Simulation summary

Ca$_2$Rb$_3$Br$_2$Cl$_5$ (I4/mmm, no. 139) by r2SCAN+rVV10 → electron eff. mass (ab plane) 0.41 m_e, conduction-band effective mass along c 0.45 m_e
Tm$_2$HoRb$_3$S$_6$ (C2/m, no. 12) by r2SCAN+rVV10 → electron effective mass along a 0.47 m_e, electron effective mass along b 0.47 m_e, electron effective mass perpendicular to the ab plane 0.65 m_e